Calculated properties

## TlNpCl5 [C2/c]
r²SCAN+rVV10 shifted to the HSE06 gap results
direct absorption onset at α = 1 μm⁻¹: 3.98 eV
calculated offset of the absorption onset above the band gap: 0.89 eV
direct absorption onset at α = 10 μm⁻¹: 4.53 eV
α_direct at λ = 589 nm: 0.00 per μm
limiting efficiency of a 0.5-micrometre-thick solar cell based on the direct absorption spectrum: 0.9 %

## K2TiCl4F [P4/mmm]
r²SCAN+U+rVV10 shifted to the HSE06 gap results
direct absorption onset at α = 1 μm⁻¹: 4.76 eV
calculated offset of the absorption onset above the band gap: 1.81 eV
direct absorption onset at α = 10 μm⁻¹: 4.89 eV
α_direct at λ = 589 nm: 0.00 per μm
limiting efficiency of a 0.5-micrometre-thick solar cell based on the direct absorption spectrum: 0.0 %

## C₉H₁₂CuN₄O₆ [P1̄, triclinic]
r²SCAN+rVV10 shifted to the HSE06 gap results
direct absorption onset at α = 1 μm⁻¹: 4.69 eV
calculated offset of the absorption onset above the band gap: 0.67 eV
direct absorption onset at α = 10 μm⁻¹: 5.30 eV
α_direct at λ = 589 nm: 0.00 per μm
limiting efficiency of a 0.5-micrometre-thick solar cell based on the direct absorption spectrum: 0.0 %

## Hf3 O12 Sc4 [P1, triclinic]
r²SCAN shifted to the HSE06 gap results
direct absorption onset at α = 1 μm⁻¹: 6.15 eV
calculated offset of the absorption onset above the band gap: 0.15 eV
direct absorption onset at α = 10 μm⁻¹: 6.43 eV
α_direct at λ = 589 nm: 0.00 per μm
limiting efficiency of a 0.5-micrometre-thick solar cell based on the direct absorption spectrum: 0.0 %